DFT-r2SCAN gives Pu$_{2}$Ru$_{2}$CP$_{2}$ (C2/m) an E$_{hull}$ of 0.0 meV per atom, a cohesive energy of the solid of 5.69 eV per atom, a DOS at the Fermi level of 0.61 per eV per atom, an unrenormalized Sommerfeld coefficient γ$_{0}$ of 10.01 mJ/(mol K²), a density of 10.74 g/cm³ and an E$_{form}$ (SOC) of -0.896 eV per atom.
DFT-r2SCAN predicts that Ta$_{3}$Nb$_{4}$Co$_{6}$ (R$\bar{3}$m) has an E$_{hull}$ of 34 meV per atom, a cohesive energy of the solid of 6.12 eV per atom, a DOS at the Fermi level of 0.92 per eV per atom, an unrenormalized Sommerfeld coefficient γ$_{0}$ of 28.1 mJ/(mol K²), a density of 11.34 g/cm³ and an E$_{form}$ (SOC) of -0.127 eV per atom.
DFT-r2SCAN predicts that Y$_{4}$Zn$_{3}$Ga (R$\bar{3}$m) has an E$_{hull}$ of 15 meV per atom, a cohesive energy of the solid of 3.43 eV per atom, a DOS at the Fermi level of 0.86 per eV per atom, an unrenormalized Sommerfeld coefficient γ$_{0}$ of 16.16 mJ/(mol K²) and a density of 5.69 g/cm³.
DFT-r2SCAN gives Fe$_{4}$Co$_{8}$Ga$_{3}$Si (R$\bar{3}$m) an E$_{hull}$ of 0.0 meV per atom, a cohesive energy of the solid of 4.66 eV per atom, a DOS at the Fermi level of 0.23 per eV per atom, an unrenormalized Sommerfeld coefficient γ$_{0}$ of 8.6 mJ/(mol K²) and a density of 8.58 g/cm³.
r²SCAN+U predicts that Sc$_{2}$AlVO$_{6}$ (R3) has a C$_{V}$,m at 50 K of 11 J/(mol K), a C$_{V}$,m at 100 K of 52 J/(mol K), a C$_{V}$,m at 200 K of 137 J/(mol K), a C$_{V}$,m at 298 K of 183 J/(mol K), a C$_{V}$,m at 600 K of 229 J/(mol K) and a C$_{V}$,m at 1000 K of 242 J/(mol K).
DFT-r2SCAN gives ScNi$_{4}$Ge$_{2}$ (P4$_{2}$/mnm) an E$_{hull}$ of 24 meV per atom, a cohesive energy of the solid of 4.83 eV per atom, a DOS at the Fermi level of 0.89 per eV per atom, an unrenormalized Sommerfeld coefficient γ$_{0}$ of 14.70 mJ/(mol K²) and a density of 7.64 g/cm³.
DFT-r2SCAN predicts that Y3CoNi2 (Pnma) has an E$_{hull}$ of 65 meV per atom, a cohesive energy of the solid of 4.62 eV per atom, a DOS at the Fermi level of 0.60 per eV per atom, an unrenormalized Sommerfeld coefficient γ$_{0}$ of 8.46 mJ/(mol K²) and a density of 5.94 g/cm³.
r²SCAN, quasi-harmonic to first order, at constant pressure, with the electrons' part, if any predicts that CsCl-type ScCo has a C$_{P}$ (r²SCAN, T = 300 K) of 47.4 J/(mol K).